Calculated properties

## La3IrPt2Sn3 (P-62m)
r2SCAN meta-GGA results
real part of the dielectric constant at a wavelength of 633 nm: 3.7
ε″(633 nm): 21

## MgZr3Ti2 (P4/mmm)
r2SCAN meta-GGA results
real part of the dielectric constant at a wavelength of 633 nm: -5.1
ε″(633 nm): 25

## Co2Hf7Sn2 (Imm2)
r2SCAN meta-GGA results
real part of the dielectric constant at a wavelength of 633 nm: 2.0
ε″(633 nm): 19

## La8AuGa2 (C2/m)
r2SCAN meta-GGA results
real part of the dielectric constant at a wavelength of 633 nm: -9.3
ε″(633 nm): 24

## Au2HfPt5 (I4/mmm)
r2SCAN meta-GGA results
real part of the dielectric constant at a wavelength of 633 nm: 2.0
ε″(633 nm): 31

## AgAu6GeSr2 (C2/m)
r2SCAN meta-GGA results
real part of the dielectric constant at a wavelength of 633 nm: -11
ε″(633 nm): 16

## Pd7Si2Sn (I4/mmm)
r2SCAN meta-GGA results
real part of the dielectric constant at a wavelength of 633 nm: -4.3
ε″(633 nm): 19

## Hf2ZnZr (P4mm)
r2SCAN meta-GGA results
real part of the dielectric constant at a wavelength of 633 nm: -3.1
ε″(633 nm): 26

## Bi4GaIn6 (P-6m2)
r²SCAN+rVV10 results
real part of the dielectric constant at a wavelength of 633 nm: -22
ε″(633 nm): 24

## CS3Se3Y8 (R-3m)
r2SCAN meta-GGA results
real part of the dielectric constant at a wavelength of 633 nm: -4.4
ε″(633 nm): 6.9

## Ir3Mg6Zn (C2/m)
r2SCAN meta-GGA results
real part of the dielectric constant at a wavelength of 633 nm: 0.12
ε″(633 nm): 15

## Ca3P4Pd2Zn2 (P-3m1)
r2SCAN meta-GGA results
real part of the dielectric constant at a wavelength of 633 nm: 9.2
ε″(633 nm): 8.6

## MgNiSn3 (Cmmm)
r2SCAN meta-GGA results
real part of the dielectric constant at a wavelength of 633 nm: -6.1
ε″(633 nm): 24

## AgPd2AuO4 (P2/m)
r2SCAN meta-GGA results
real part of the dielectric constant at a wavelength of 633 nm: 4.2
ε″(633 nm): 15

## HfInS2 (R-3m)
r2SCAN meta-GGA results
real part of the dielectric constant at a wavelength of 633 nm: 0.62
ε″(633 nm): 2.2

## NbIn (P21/m)
r2SCAN meta-GGA results
real part of the dielectric constant at a wavelength of 633 nm: 7.7
ε″(633 nm): 24

## Mn6PtRh (P4/mmm)
r2SCAN meta-GGA results
real part of the dielectric constant at a wavelength of 633 nm: -1.3
ε″(633 nm): 31

## IrPt3Rh12 (P4/mmm)
r2SCAN meta-GGA results
real part of the dielectric constant at a wavelength of 633 nm: -35
ε″(633 nm): 31

## AsHfNi (P-6m2)
r2SCAN meta-GGA results
real part of the dielectric constant at a wavelength of 633 nm: 7.4
ε″(633 nm): 14

## ScRu3Al2 (Cmmm)
r2SCAN meta-GGA results
ε″(633 nm): 11

## Ru3Ta (P-6m2)
r2SCAN meta-GGA results
real part of the dielectric constant at a wavelength of 633 nm: -1.8
ε″(633 nm): 51

## Cu4Sb3SnSr2 (P-4m2)
r2SCAN meta-GGA results
real part of the dielectric constant at a wavelength of 633 nm: 7.2
ε″(633 nm): 6.4

## P2V (C2/m)
r2SCAN meta-GGA results
real part of the dielectric constant at a wavelength of 633 nm: 19
ε″(633 nm): 16

## AuNNi3 (Cmmm)
r2SCAN meta-GGA results
real part of the dielectric constant at a wavelength of 633 nm: 0.11
ε″(633 nm): 14

## PtRh3Ru3 (P6_3/m)
r2SCAN meta-GGA results
real part of the dielectric constant at a wavelength of 633 nm: -16
ε″(633 nm): 46

## YNiRuGe2 (I-4m2)
r2SCAN meta-GGA results
real part of the dielectric constant at a wavelength of 633 nm: -3.3
ε″(633 nm): 13

## CuGe4La2Rh3 (P-4m2)
r2SCAN meta-GGA results
real part of the dielectric constant at a wavelength of 633 nm: -3.7
ε″(633 nm): 10

## Sr2Pd3AgGe4 (P-4m2)
r2SCAN meta-GGA results
real part of the dielectric constant at a wavelength of 633 nm: -11
ε″(633 nm): 10

## CrMo3 (Cmmm)
r2SCAN meta-GGA results
real part of the dielectric constant at a wavelength of 633 nm: -0.17
ε″(633 nm): 31

## HfPSi (P4/nmm)
r2SCAN meta-GGA results
real part of the dielectric constant at a wavelength of 633 nm: 9.5
ε″(633 nm): 10

## VRuIrGa (F-43m)
r2SCAN meta-GGA results
real part of the dielectric constant at a wavelength of 633 nm: 23
ε″(633 nm): 31

## NiSc2Sn6 (Cmmm)
r2SCAN meta-GGA results
real part of the dielectric constant at a wavelength of 633 nm: -4.4
ε″(633 nm): 27